Calculated properties

Crystal; Space group; Theory; Remark; Result
CaMg2; P63/mmc; PBEsol; -; cell volume (12 atoms) 331.5 Å³
KLuO₂; R3̄m, No. 166; r2SCAN; -; "cell volume (hexagonal axes) 182.5 Å³; number of formula units Z 3; volume per atom 15.21 Å³"
AlB2-type TaB₂; -; PBE; -; "cell volume 27.43 Å³; number of formula units Z 1"
W₂B; I4/mcm, No. 140; HSE06; -; "cell volume 146.3 Å³; number of atoms in the cell 12; volume per atom 12.19 Å³"
MgTiN2; R-3m; r2SCAN; -; cell volume (hexagonal axes, 12 atoms) 117.2 Å³
La₄PSe₃; I4/mmm, No. 139; PBEsol; -; "cell volume 433.7 Å³; number of formula units Z 2"
BaRhIrAl2; I-4m2; LDA; -; "cell volume 196.8 Å³; number of formula units Z 2"
In5As2Sb3; Imm2; PET-OMAD-S (machine-learned potential); -; "cell volume (20 atoms) 638.4 Å³; volume per atom 31.92 Å³"
LiFeCl₄; I4̄, No. 82; r2SCAN; -; cell volume (Z = 2) 316.3 Å³
BaPbSnO₄; Cmcm, No. 63; HSE06; -; "cell volume 439.6 Å³; number of formula units Z 4"
YbOs₂Si; Cmcm, No. 63; r2SCAN; -; cell volume (Z = 4) 259.2 Å³
WIr₂; C2/m, No. 12; PBEsol; -; "cell volume (12 atoms) 174.0 Å³; volume per atom 14.50 Å³"
D022 WNi₃; -; PBEsol; -; "cell volume 92.00 Å³; number of atoms in the cell 8"
InB₃P₄; P3m1, No. 156; r²SCAN+rVV10; -; cell volume (Z = 1) 118.2 Å³
Zn₂Hg₂S₂TeSe; Pm, No. 6; Stillinger-Weber (force field); -; "cell volume (8 atoms) 202.6 Å³; volume per atom 25.33 Å³"
Nb4GaSb2; I4/mcm; r2SCAN; -; cell volume (28 atoms) 547.3 Å³
TaAg₂Al₅; I4/mmm, No. 139; r2SCAN; -; cell volume (16 atoms) 260.2 Å³
LiNbGa₂; P4/mmm, No. 123; r2SCAN; -; "cell volume 60.08 Å³; number of formula units Z 1"
Ag₂Cu₂Al; R3m, No. 160; PBEsol; -; cell volume (hexagonal axes, Z = 3) 215.3 Å³
NiAuSn₂; P3̄m1, No. 164; LDA; -; "cell volume (4 atoms) 75.08 Å³; volume per atom 18.77 Å³"
TaZr₂C₂; P6₃/mmc, No. 194; PBEsol; -; "cell volume 144.7 Å³; number of atoms in the cell 10; volume per atom 14.47 Å³"
Pt₂ZrIn; Fm3̄m, No. 225; r2SCAN; -; "cell volume 289.3 Å³; number of formula units Z 4; volume per atom 18.08 Å³"
HGaO₂; Cmc2₁, No. 36; r²SCAN+rVV10; -; cell volume (16 atoms) 139.6 Å³
HfSiO₄; P2₁/m, No. 11; PBE; -; "cell volume 131.6 Å³; number of atoms in the cell 12"
BiZrO₄; P1̄, No. 2; r2SCAN; -; "cell volume (24 atoms) 318.7 Å³; volume per atom 13.28 Å³"
K₂ThO₃; C2/c, No. 15; r²SCAN+rVV10; -; "cell volume 878.4 Å³; number of formula units Z 8; volume per atom 18.30 Å³"
cubic SrTiO₃; Pm3̄m, No. 221; LDA; -; "cell volume 57.61 Å³; number of formula units Z 1"
Cr₃PtN; Pm3̄m, No. 221; MACE-MPA-0 (machine-learned potential); not the ground state; "cell volume 56.07 Å³; number of atoms in the cell 5"
Pd₂MnAl; P4/mmm, No. 123; r2SCAN; -; cell volume (Z = 1) 58.00 Å³
ordered In₀.₅Ga₀.₅Sb; P3m1, No. 156; LDA; -; "cell volume (4 atoms) 123.0 Å³; volume per atom 30.74 Å³"
BaAlCu₂; R3m, No. 160; r²SCAN+D3(BJ); -; "cell volume (hexagonal axes) 275.7 Å³; number of atoms in the cell 12"
TiZr₂N; C2/m, No. 12; SevenNet-l3i5 (machine-learned potential); -; cell volume (8 atoms) 135.3 Å³